Computed values

Calculations on LiTaS3 (lithium tantalum sulfide) (space group Cmcm) with r2SCAN yield a crystal density of 5.21 g/cm³ and an energy of cohesion of 4.85 eV atom⁻¹.